ZnGeSiO5 [P2/c, no. 13]
functional: r²SCAN+rVV10
total magnetic moment: 0.00 μB/formula unit

Hg2Ag5Cl9 [I4/mmm, no. 139]
functional: r2SCAN
total magnetic moment: 0.00 μB/formula unit

Cu2KH3P2O8F2 [C2/m, no. 12]
functional: r2SCAN
total magnetic moment: 0.00 μB/formula unit

ScYSi2O7 [C2, no. 5]
functional: r2SCAN
total magnetic moment: 0.00 μB/formula unit

CuCr2O7·2H2O [P21/c]
functional: r²SCAN+U+rVV10
total magnetic moment: 1.00 μB/formula unit

zircon-type LuPO4
functional: HSE06
total magnetic moment: 0.00 μB/formula unit

IrP3O9 [P-1]
functional: r2SCAN
total magnetic moment: 0.00 μB/formula unit

In2Ce [Cmmm, no. 65]
functional: r²SCAN+SOC
total magnetic moment: 0.00 μB/formula unit

InNiZrLi [F-43m, no. 216]
functional: HSE06
total magnetic moment: 0.00 μB/formula unit

PbEuSeTe [R3m, no. 160]
functional: PBEsol
remark: another spin order may be lower
total magnetic moment: 7.00 μB/formula unit

WVLiO6 [P-1, no. 2]
functional: r²SCAN+rVV10
total magnetic moment: 0.00 μB/formula unit

Ba2PrSbO6 [R-3]
functional: HSE06
remark: other calculations of this phase find no net moment
total magnetic moment: 2.0 μB/formula unit

CoF3 [P42/mnm]
functional: r²SCAN+U
total magnetic moment: 0.00 μB/formula unit

Tl4PuO5 [I4/m]
functional: r²SCAN+U
total magnetic moment: 0.00 μB/formula unit

Ti7Pb6CaO21 [P4mm, no. 99]
functional: r²SCAN+rVV10
total magnetic moment: 0.00 μB/formula unit

Zn5Se4S [I-4, no. 82]
functional: r²SCAN+rVV10
total magnetic moment: 0.00 μB/formula unit

VLiCs2F6 [P-3m1, no. 164]
functional: r²SCAN+U
remark: the magnetic order is undecided
total magnetic moment: 2.0 μB/formula unit

Li3Ir [P-6m2]
functional: r²SCAN+rVV10
total magnetic moment: 0.00 μB/formula unit

TlRh6As4 [P-6m2, no. 187]
functional: r2SCAN
total magnetic moment: 0.00 μB/formula unit

La3SrTe4 [Cmmm, no. 65]
functional: PBEsol
total magnetic moment: 0.00 μB/formula unit

Co11Nb5 [P4mm, no. 99]
functional: PBEsol
remark: another spin order may be lower
total magnetic moment: 3.19 μB/formula unit

Pt2BaB [P4/mbm, no. 127]
functional: PBEsol
total magnetic moment: 0.00 μB/formula unit

rhombohedral FeLaO3
functional: LDA
remark: other calculations of this phase find no net moment
total magnetic moment: 3.29 μB/formula unit

NiFe2Co [Pmm2, no. 25]
functional: PBE
remark: another spin order may be lower
total magnetic moment: 7.41 μB/formula unit